- rhombohedral KBe2(BO3)F2 (R-3c, rhombohedral): DFT-r2SCAN mean force-constant self-term for K 33 N/m, mean force-constant self-term for Be 295 N/m, mean force-constant self-term for B 691 N/m, mean force-constant self-term for O 425 N/m, mean force-constant self-term for F 128 N/m
- hexagonal Zr4BiSbP2 (P-6m2, hexagonal): DFT-r2SCAN formation energy -1.2 eV/atom
- tetragonal CaMn2Si2C (P4/mmm, tetragonal): DFT-r2SCAN real dielectric function ε_1(633 nm) -1.2, imaginary relative permittivity (2nk) at 633 nm 22
- N-Nb2O5 (C2/m), neutral O vacancy, site 4i at 0.05 0 0.65, O-rich: DFT-r2SCAN defect formation energy without geometry optimisation 6.12 eV, ΔM_net 0.0 μB
- ecandrewsite (ZnTiO3), Fe dopant on a Zn site, in the growth that favours it most: r²SCAN with HSE06 band edges (remark: further charges may be stable) formation energy at the VBM for charge state +4 -3.85 eV, formation energy at the VBM for charge state +3 -4.76 eV, formation energy at the VBM for charge state +2 -3.73 eV, formation energy at the VBM for charge state +1 -2.81 eV, formation energy at the VBM for charge state -1 4.36 eV
- orthorhombic TlSmMo2O8 (thallium samarium molybdenum oxide) (Pbcn, orthorhombic): r²SCAN shifted to the HSE06 gap static index of refraction (electronic only) 2.06, electronic part of the relative permittivity (ε_el) 4.23, real refractive index (589 nm) 2.12, optical birefringence (λ → ∞) 0.046, birefringence at 589 nm 0.052, Abbe value 24
- rhombohedral Ti3W3Au2 intermetallic (R32, rhombohedral): PET-MAD-S 1.6 (machine-learned potential) atomic volume 16 Å³ per atom
- orthorhombic SrAl4O7 (strontium aluminum oxide) (Pnma, orthorhombic): DFT-r2SCAN formation energy -3.2 eV/atom
- monoclinic La2AuAs2O (C2/m, monoclinic): HSE06 + SOC σ/τ (undoped, 300 K) 0.012 ×10¹⁸ per Ω m s, σ/τ (undoped, 600 K) 0.45 ×10¹⁸ per Ω m s, σ/τ (undoped, 900 K) 1.9 ×10¹⁸ per Ω m s
- tetragonal BeCdSn2As4 (beryllium cadmium tin arsenide) (I-4, tetragonal), Ni dopant on a Sn site, site 2d at 0 0.5 0.75: r²SCAN+rVV10 with HSE06 band edges zero-phonon energy for electron capture at a centre of charge 0 0.42 eV, relaxation energy E_rel (electron capture, initial charge 0) 0.14 eV, mean energy of the phonons coupled to electron capture by a center of charge 0 23 meV, lower-bound estimate of the Huang–Rhys parameter S for electron trapping in charge state 0 6.2, classical barrier for electron capture by multiphonon emission at a center of charge 0 0.13 eV, emission peak energy for radiative electron capture in charge state 0 0.28 eV
- orthorhombic Y6O (yttrium oxide) (Pnma, orthorhombic): DFT-r2SCAN electron occupation of the 4d subshell per yttrium atom 2.0, mean energy of the filled yttrium 4d states measured from the Fermi level -1.03 eV, electron occupation of the 2p subshell per oxygen atom 4.9, mean energy of the filled oxygen 2p states measured from the Fermi level -5.91 eV
- triclinic GaSiAsO5 (P1, triclinic): r²SCAN+rVV10 atomic volume 13 Å³ per atom
- Mg3CrN4 (Pmn21): DFT-r2SCAN bulk-to-shear modulus ratio 2.25, longitudinal wave speed c_L 8.27 km s⁻¹, sound velocity v_T (shear mode) 4.37 km s⁻¹, v_m 4.88 km s⁻¹, T_Debye 635 K, κ_L,min 1.8 W/(m K)
- tetragonal TeSe (I4/m, tetragonal): r²SCAN+rVV10 elastic modulus c16 -4.0 GPa
- SnTe3O8 (Ia-3), Sb on Te's site: DD-RSH-CAM trap level E_t − E_v (+1/0) 1.95 eV, trap depth E_c − E_t (+1/0) 3.86 eV, trap level E_t − E_v (0/-1) 2.26 eV, trap depth E_c − E_t (0/-1) 3.55 eV
- Ba2ZrS4 (001)/Pb3O4 (100) junction: r²SCAN+rVV10 ideal work of separation 0.41 J/m^2, minimum distance across the interface d_min 1.71 Å, interface dipole -1.58 eV